[r2SCAN] hexagonal Ca3GaN3 in P63/m, evaluated at temperature T = 600 K: frequency ω at which the normalized cumulative κL of 100 nm grains reaches 50% = 88 1/cm, frequency ω at which the normalized cumulative κL of 100 nm grains reaches 90% = 232 1/cm
[r²SCAN+rVV10] P63/mmc MnBi(10-10) on Fm-3m LaP(100) (remark: this method failed a lab check: work of separation): interface separation energy = 0.65 J m⁻²
[r²SCAN+U+rVV10 shifted to the HSE06 gap] triclinic Li2CaMnCl8 in P-1: computed absorption onset relative to the band gap = 0.11 eV, direct absorption edge (α = 10 μm⁻¹) = 2.36 eV, direct absorption coefficient at 589 nm = 8.3 per μm, ideal solar cell efficiency η (thickness L = 0.5 μm, direct absorption) = 25.8 %
[r2SCAN] hexagonal Hf2AgZn6 in P6/mmm: Fermi-level density of states = 0.47 per eV per atom
[r2SCAN] tetragonal silver gallium germanium sulfide in I-4 (remark: signs depend on the cell's orientation): r41^el = 2.36 pm/V, r63^el = 2.36 pm/V, r51^el = -1.00 pm/V, r13^el = -1.00 pm/V
[HSE06 + SOC] hexagonal RbMo3Se3 in P63/m: Seebeck coefficient Sa of the undoped material at 300 K = 13 μV K⁻¹, Seebeck coefficient Sa of the undoped material at 600 K = 9 μV K⁻¹, Seebeck coefficient Sa of the undoped material at 900 K = -61 μV K⁻¹, intrinsic c-axis thermopower at 300 K = -1 μV K⁻¹, intrinsic c-axis thermopower at 600 K = -3 μV K⁻¹, intrinsic c-axis thermopower at 900 K = -4 μV K⁻¹
[r²SCAN+rVV10] Ag2F(01-11) on top of V(110): interface separation energy = 3.60 J m⁻², smallest cross-interface atomic separation = 2.00 Å, work function of Ag2F minus that of V = -0.25 eV
[HSE06] orthorhombic RhPS in Pca21, (100) surface, terminated by PS over Rh, from the bulk band edges: VBM depth below vacuum = 6.2 eV
[PBEsol] orthorhombic Sc2O in Fddd: mean atomic volume = 15 Å3/atom
[PBEsol] tetragonal BaSe2S in P-421m: single-crystal elastic constant C13 = 22.95 GPa, single-crystal elastic constant C33 = 56.63 GPa, single-crystal elastic constant C44 = 25.53 GPa, Poisson's ratio from the Hill-averaged bulk and shear moduli = 0.257, polycrystalline P-wave velocity = 3.519 km s⁻¹, transverse elastic wave velocity in the polycrystal = 2.013 km s⁻¹
[PET-OMat-S (machine-learned potential)] tetragonal FePt9Cu2 in P4/mmm: single-crystal elastic constant C44 = 94.59 GPa, Poisson's ratio from the Hill-averaged bulk and shear moduli = 0.344, polycrystalline P-wave velocity = 4.049 km s⁻¹, transverse elastic wave velocity in the polycrystal = 1.974 km s⁻¹, θD from elastic constants = 269.2 K
[r2SCAN] orthorhombic V2PdPt in Cmmm (remark: The state that began with all its spins parallel has lost its moments, and lies 57 meV per spin above this order in r2SCAN, which is far less than parallel spins do in the model. So its spins don't follow the model, and none of these values can be relied on): site-averaged V spin moment (incl. induced contributions) = 1.29 μ_B